Simulation summary

| formula | symmetry | functional | result |
|---|---|---|---|
| Tl2SeO4 | Pnma | r2SCAN | mean Bader atomic volume of thallium 29.0 Å³; mean Bader atomic volume of selenium 8.3 Å³; mean Bader atomic volume of oxygen 16.5 Å³ |
| Cd1 La2 O6 Pt1 | P2₁/c, monoclinic | r2SCAN | mean Bader atomic volume of lanthanum 18.0 Å³; mean Bader atomic volume of cadmium 13.4 Å³; mean Bader atomic volume of platinum 12.4 Å³; mean Bader atomic volume of oxygen 12.5 Å³ |
| C₁₁H₈CdClN₃S | P1̄, triclinic | r²SCAN+rVV10 | mean Bader atomic volume of cadmium 15.9 Å³; mean Bader atomic volume of carbon 10.3 Å³; mean Bader atomic volume of nitrogen 16.1 Å³; mean Bader atomic volume of hydrogen 6.2 Å³; mean Bader atomic volume of sulfur 28.8 Å³; mean Bader atomic volume of chlorine 31.3 Å³ |
| Hf2 S3 | R3̄, rhombohedral | r2SCAN | mean Bader atomic volume of hafnium 13.0 Å³; mean Bader atomic volume of sulfur 25.2 Å³ |
| Sr2Pd4In3 | Cmce | r2SCAN | mean Bader atomic volume of strontium 18.8 Å³; mean Bader atomic volume of palladium 23.7 Å³; mean Bader atomic volume of indium 21.5 Å³ |
| Al12 Ru1 Y4 | Im3̄m, cubic | r2SCAN | mean Bader atomic volume of yttrium 15.8 Å³; mean Bader atomic volume of ruthenium 34.7 Å³; mean Bader atomic volume of aluminum 18.5 Å³ |
| La2Ir4Ga3Sn | P-4m2 | r2SCAN | mean Bader atomic volume of lanthanum 20.8 Å³; mean Bader atomic volume of iridium 24.0 Å³; mean Bader atomic volume of gallium 13.6 Å³; mean Bader atomic volume of tin 18.4 Å³ |
| Ge3 La1 Pd1 | I4mm, tetragonal | r2SCAN | mean Bader atomic volume of lanthanum 22.4 Å³; mean Bader atomic volume of palladium 20.4 Å³; mean Bader atomic volume of germanium 19.6 Å³ |
| Cu2 Zn9 Zr1 | I4₁/amd, tetragonal | r2SCAN | mean Bader atomic volume of zirconium 17.1 Å³; mean Bader atomic volume of copper 13.2 Å³; mean Bader atomic volume of zinc 14.0 Å³ |
| CsBaVS4 | P21/m | r²SCAN+rVV10 | mean Bader atomic volume of cesium 37.5 Å³; mean Bader atomic volume of barium 26.3 Å³; mean Bader atomic volume of vanadium 9.5 Å³; mean Bader atomic volume of sulfur 33.2 Å³ |
| C₁₄H₁₈Br₂N₂O₂ | P2₁/c, monoclinic | r²SCAN+rVV10 | mean Bader atomic volume of carbon 9.3 Å³; mean Bader atomic volume of hydrogen 6.1 Å³; mean Bader atomic volume of oxygen 17.2 Å³; mean Bader atomic volume of nitrogen 14.0 Å³; mean Bader atomic volume of bromine 36.2 Å³ |
| Ag1 C2 Fe1 O6 | R3̄, rhombohedral | r²SCAN+U | mean Bader atomic volume of silver 18.1 Å³; mean Bader atomic volume of iron 7.7 Å³; mean Bader atomic volume of carbon 3.1 Å³; mean Bader atomic volume of oxygen 12.8 Å³ |
| Mo2 Na1 O8 Yb1 | I4̄, tetragonal | r2SCAN | mean Bader atomic volume of sodium 7.8 Å³; mean Bader atomic volume of ytterbium 12.0 Å³; mean Bader atomic volume of molybdenum 9.5 Å³; mean Bader atomic volume of oxygen 13.6 Å³ |
| Ca1 Pt1 Si2 Zn1 | I4̄m2, tetragonal | r2SCAN | mean Bader atomic volume of calcium 13.0 Å³; mean Bader atomic volume of platinum 24.3 Å³; mean Bader atomic volume of zinc 13.8 Å³; mean Bader atomic volume of silicon 17.5 Å³ |
| Zr3Ir2CuAl3 | P-62m | r2SCAN | mean Bader atomic volume of zirconium 13.6 Å³; mean Bader atomic volume of iridium 28.8 Å³; mean Bader atomic volume of copper 24.2 Å³; mean Bader atomic volume of aluminum 10.4 Å³ |
| Ag1 Te3 Ti1 | P2₁/m, monoclinic | r²SCAN+rVV10 | mean Bader atomic volume of silver 21.6 Å³; mean Bader atomic volume of titanium 10.9 Å³; mean Bader atomic volume of tellurium 35.3 Å³ |